{"compound": "ReV", "space_group": "#221", "system": "spin-orbit: if heavy", "method": "Eliashberg theory (on r2SCAN's linear response, with PBEsol's spin-orbit correction)", "isotropic Migdal–Eliashberg critical temperature [K]": 0.0, "anisotropic Eliashberg Tc with the r2SCAN functional (incl. SOC correction, if any) [K]": 0.0, "electron-phonon coupling constant": 0.30, "Allen-Dynes logarithmic average frequency ω_ln (r2SCAN, any SOC correction included) [meV]": 25.2, "r2SCAN electronic specific heat coefficient γ, including any spin-orbit correction [mJ/(mol K²)]": 2.73, "λ_ep⟨(ħω)²⟩ in r²SCAN, including any correction for spin–orbit coupling [meV²]": 236}